Computed values

SnSeCl [P-1, No. 2] by r²SCAN+rVV10 → average volume per atom 31.5 A^3/atom